Simulation summary

| Formula | Symmetry | Functional | Result |
|---|---|---|---|
| AuZrHf | I4mm | r²SCAN | states at the Fermi level per eV per atom of its element (Hf 5d) 0.24; states at the Fermi level per eV per atom of its element (Zr 4d) 0.35; states at the Fermi level per eV per atom of its element (Au 5d) 0.045 |
| CuHf3N | Cmcm | r²SCAN | states at the Fermi level per eV per atom of its element (Hf 5d) 0.79; states at the Fermi level per eV per atom of its element (Cu 3d) 0.17; states at the Fermi level per eV per atom of its element (N 2p) 0.046 |